DFT results

Within r2SCAN+U, MnCr2V3(PO4)6 in #1 is found to have a calculated E_g (direct) of 0.62 eV.
Within DFT (r2SCAN), Ni2Rh7Ir2 in P-1 (remark: metallic, and in good metals electrons carry most of the heat) is found to have a K/G of 1.86, a longitudinal wave speed c_L of 5.85 km s⁻¹, a transverse speed of sound of 3.27 km s⁻¹, an average sound velocity of 3.64 km s⁻¹, a θ_D of 457 K and a minimal lattice thermal conductivity (k_min) of 1.2 W m-1 K-1.
LaLu5Ru4Ni2 in #139 was studied in PET-OMat-S (machine-learned potential), where its isotropic shear modulus μ (Hill approximation) equals 45.06 GPa, its VRH-averaged elastic modulus E equals 118.4 GPa, its elastic modulus C11 equals 165.1 GPa, its elastic modulus C12 equals 90.72 GPa, its elastic modulus C13 equals 65.41 GPa and its elastic modulus C33 equals 179.6 GPa.
Ba4Sn3Ge9 in #8 (under uniaxial strain of +0.8% in the [001] direction) was studied in hybrid DFT (HSE06), where its calculated band gap equals 0.00 eV.